r2SCAN gives Ag2MnSnS4 [Pmn21] (at 300 K) a κph ∥ a of 1.2 W/m·K, a lattice thermal conductivity along [010] of 0.80 W/m·K and a κph ∥ c of 0.96 W/m·K.